DFT results

At the PET-OMat-S (machine-learned potential) level, Rb₈SeSTe₂ [P2/m, #10] shows a ΔE_f of -1.01 eV atom⁻¹.
According to DFT (r2SCAN), YPt₄ZnAl₂ [R3̄m, #166] has an intraband plasma frequency of 5.26 eV, a root-mean-square Fermi velocity of 7.67 ×10⁵ m/s, an interconnect figure of merit ρλ of 14.1 ×10⁻¹⁶ Ω m², a minimum unscreened plasma frequency of 3.50 eV, an ω_p,max of 5.95 eV and a ρ × λ (best axis) of 10.9 ×10⁻¹⁶ Ω m².
At the DFT-PBEsol level, Al₂GaPAs₂ [Imm2, #44] ([100]–[001] shear strain: +4.5%) shows a wavenumber of the lowest-lying optical phonon at the Brillouin zone centre (negative if imaginary) of 90.09 cm⁻¹, a mean clamped-ion dielectric constant of 10.17 and an isotropically averaged refractive index n(λ → ∞) of 3.189.
At the r²SCAN+U+rVV10 level, VO₂Te [C2/m, #12] shows an intensity reflection coefficient at 450 nm of 53 %, an intensity reflection coefficient at 550 nm of 48 %, an intensity reflection coefficient at 633 nm of 58 % and an intensity reflection coefficient at 650 nm of 59 %.